DFT results

Calculations on Tl₄MnI₆ (Im3̄m, no. 229) with r²SCAN+U+rVV10 yield a total spin moment per formula unit of 0.00 μB.
With HSE06, we obtain for PtFe (Pmma) a total spin moment per formula unit of 3.68 μB.
Calculations on Sr2Ag3Se4 (P-3m1) with r2SCAN yield a total spin moment per formula unit of 0.00 μB.
Calculations on Lu₂MgTe₄ (Fd3̄m, no. 227) with r²SCAN0 yield a total spin moment per formula unit of 0.00 μB.
With PBEsol, we obtain for MnIr₄ (I4/m, no. 87) (remark: not the ground state) a total spin moment per formula unit of 1.83 μB.
With rVV10, we obtain for C₁₄H₂₄N₂NiO₁₅P₄ (C2/c, no. 15) (remark: another spin order may be lower) a total spin moment per formula unit of 2.00 μB.
Calculations on TaMoSe₄ (P6̄m2, no. 187) with rev-vdW-DF2 yield a total spin moment per formula unit of 0.00 μB.
With r2SCAN, we obtain for Th3OsSe2 (C2/m) a total spin moment per formula unit of 0.00 μB.
Calculations on Cs₂Mn₃TiF₁₂ (R3̄m, no. 166) with r2SCAN (remark: another spin order may be lower) yield a total spin moment per formula unit of 5.00 μB.
With r2SCAN, we obtain for Ba₂BiRuO₆ (R3̄, no. 148) a total spin moment per formula unit of 0.00 μB.
Calculations on Co2O3 (Pbcn) with r2SCAN yield a total spin moment per formula unit of 0.00 μB.
Calculations on CrMoN₃ (P4/nmm, no. 129) with r2SCAN yield a total spin moment per formula unit of 0.00 μB.
Calculations on MnCu₄Sn (F4̄3m, no. 216) with r2SCAN yield a total spin moment per formula unit of 0.00 μB.
Calculations on Mg5Ta3N8 (R-3m) with PBEsol yield a total spin moment per formula unit of 0.00 μB.
With r²SCAN+U, we obtain for γ-MnO(OH) a total spin moment per formula unit of 0.00 μB.
With optB86b-vdW, we obtain for BiI₃ (Cmcm, no. 63) a total spin moment per formula unit of 0.00 μB.